DFT results

Crystal; Symmetry; Theory; Result
MnBO3; R-3, no. 148; r2SCAN+rVV10; "cell volume V (hexagonal axes) 266.7 Å³; number of atoms in the cell 30"
barium indium tin arsenide (Ba2InSnAs); P21/m, no. 11; MACE-MPA-0 (machine-learned potential); "unit-cell volume 356.1 Å³; number of formula units Z 2"
Mg3Hf3Cu3ZnIn2; Imm2; PBEsol; "unit cell volume 421.0 Å³; number of atoms in the cell 24"
TiHfCN; R3m, no. 160; PBEsol; cell volume (hexagonal axes, 12 atoms) 128.9 Å³